Calculated properties

- Ir3InB4 in P63/m: DFT-r2SCAN net magnetic moment 0.00 μB/formula unit
- Cs2AuI7 in I4/mmm: r2SCAN+rVV10 net magnetic moment 0.00 μB/formula unit
- PrAuPb in P6$_{3}$/mmc: DFT-r2SCAN (remark: 4f moments left out) net magnetic moment 0.00 μB/formula unit
- tetragonal Ba2O6RuSn in P4/mmm, no. 123: DFT-PBEsol (remark: another spin order may be lower) net magnetic moment 2.11 μB/formula unit
- ScAlC in Cmcm: DFT-r2SCAN net magnetic moment 0.00 μB/formula unit
- CdIn$_{2}$Te$_{4}$ in I$\bar{4}$2m: r2SCAN+rVV10 net magnetic moment 0.00 μB/formula unit
- Ba3Al2O6 in P-1: DFT-r2SCAN net magnetic moment 0.00 μB/formula unit
- KCuS in P2$_{1}$/m: DFT-HSE06 net magnetic moment 0.00 μB/formula unit
- MoIr$_{2}$Co in Amm2: WC (remark: other calculations of this phase find no net moment) net magnetic moment 0.57 μB/formula unit
- Na$_{2}$PtAg$_{3}$ in R$\bar{3}$m: DFT-r2SCAN net magnetic moment 0.00 μB/formula unit
- FeCo2 in C2/m: DFT-PBEsol net magnetic moment 5.65 μB/formula unit
- ScTiCo$_{6}$ in Fm$\bar{3}$m: DFT-r2SCAN net magnetic moment 6.62 μB/formula unit
- Na$_{3}$Au$_{3}$Sb$_{2}$ in R$\bar{3}$m: DFT-r2SCAN net magnetic moment 0.00 μB/formula unit
- RuCo5 in Cmmm: PBEsol+SOC (remark: another spin order may be lower) net magnetic moment 8.43 μB/formula unit
- CuHgZnScTe$_{4}$ in I$\bar{4}$: DFT-r2SCAN net magnetic moment 0.00 μB/formula unit
- MgHfH$_{4}$ in R$\bar{3}$m: DFT-r2SCAN net magnetic moment 0.00 μB/formula unit